DFT results

C3 Ge2 Pb1 Si3 Sn3 (space group Cm, no. 8) by LDA → volume of the unit cell (Z = 2) 457.0 Å³
Mg3 Pb1 S4 (space group R3m, no. 160) by PET-OMAD-S (machine-learned potential) → volume of the unit cell (hexagonal axes) 600.8 Å³, number of atoms in the cell 24
Ga2InSb3 (space group P3m1) by r2SCAN → volume of the unit cell 186.1 Å³, number of formula units Z 1, volume per atom 31.02 Å³
Ca1 Ge1 H1 In1 (space group P3m1, no. 156) by PBEsol → volume of the unit cell (Z = 1) 78.37 Å³
Al4 Au1 Co3 (space group P3m1, no. 156) by r²SCAN+rVV10 → volume of the unit cell (Z = 1) 110.1 Å³
Cl1 Eu2 F3 (space group P-4m2, no. 115) by r2SCAN → volume of the unit cell 115.3 Å³, number of atoms in the cell 6
ordered In<sub>0.4</sub>Al<sub>0.6</sub>As (space group C2, no. 5) by vdW-DF → volume of the unit cell 542.2 Å³, number of atoms in the cell 20, volume per atom 27.11 Å³
Ge4 S1 Se2 Sn2 Te3 (space group Cm, no. 8) by MACE-MPA-0 (machine-learned potential) → volume of the unit cell 659.9 Å³, number of atoms in the cell 24